vanadium platinum selenide VPtSe4 (space group C2/m), nanosheet, 2 layers / rVV10 / cleavage energy: 0.53 J/m²